Calculated properties

When B2 ScAl in Pm-3m is calculated with PBEsol+U, the volume of the conventional unit cell is 37.46 Å³, the number of formula units Z is 1 and the volume per atom is 18.73 Å³. When monoclinic Cs20As4PoS15F8 in Cm is calculated with HSEsol, the volume of the conventional unit cell is 3407 Å³ and the number of atoms in the cell is 96. We ran MACE-MPA-0 (machine-learned potential) on orthorhombic Sn3Cu6Ag6Sb in Pmm2 and found that its volume of the conventional unit cell is 275.4 Å³ and its number of atoms in the cell is 16. When orthorhombic PtNiCo6Fe6 in Amm2 is calculated with r²SCAN, the volume of the conventional unit cell is 326.5 Å³, the number of atoms in the cell is 28 and the volume per atom is 11.66 Å³. When monoclinic AgAuPtPd2La in Cm is calculated with HSE06, the volume of the conventional unit cell (Z = 2) is 227.9 Å³. When tetragonal PtCoLa2C in P4/mmm is calculated with HSE06, the volume of the conventional unit cell is 100.4 Å³, the number of atoms in the cell is 5 and the volume per atom is 20.07 Å³. When rhombohedral In2SrP2 in R-3m is calculated with PET-OMAD-S (machine-learned potential), the volume of the conventional unit cell (hexagonal axes, Z = 3) is 385.9 Å³ and the volume per atom is 25.73 Å³. When orthorhombic GaAgSe2 in Fdd2 is calculated with MACE-MPA-0 (machine-learned potential), the volume of the conventional unit cell (Z = 8) is 827.1 Å³. We ran r2SCAN+rVV10 on trigonal CrS2 in P-3m1 and found that its volume of the conventional unit cell (Z = 1) is 51.66 Å³ and its volume per atom is 17.22 Å³. When tetragonal Rh5Ni4 in I4/mmm is calculated with r²SCAN, the volume of the conventional unit cell (Z = 2) is 226.6 Å³. When tetragonal CuHfZr in I4mm is calculated with PBEsol, the volume of the conventional unit cell (Z = 2) is 110.1 Å³. We ran r2SCAN+rVV10 on tetragonal BiYSr in I4/mmm and found that its volume of the conventional unit cell is 414.7 Å³, its number of formula units Z is 4 and its volume per atom is 34.56 Å³. When hexagonal In3CuPd2La3 in P-62m is calculated with PET-OMAD-S (machine-learned potential), the volume of the conventional unit cell is 206.5 Å³ and the number of formula units Z is 1. When tetragonal Ru5TaSi4 in P4/mmm is calculated with r²SCAN, the volume of the conventional unit cell (10 atoms) is 129.9 Å³ and the volume per atom is 12.99 Å³. When cubic ScHS in P2_13 is calculated with r²SCAN, the volume of the conventional unit cell (Z = 4) is 174.4 Å³. When tetragonal Ni2RhSc3 in P4/mmm is calculated with HSE06, the volume of the conventional unit cell (6 atoms) is 95.88 Å³.